Calculated properties

Ba2IrZn [R3m] / r2SCAN+rVV10 / E_above_hull 0.0 meV per atom / cohesion energy 3.71 eV atom⁻¹ / volumetric mass density 6.13 g/cm3 / heat of formation with spin-orbit effects included -0.264 eV atom⁻¹
RbPaTe2Cl [No. 11] / r2SCAN+rVV10 / E_above_hull 23 meV per atom / cohesion energy 4.32 eV atom⁻¹ / volumetric mass density 5.20 g/cm3 / heat of formation with spin-orbit effects included -1.513 eV atom⁻¹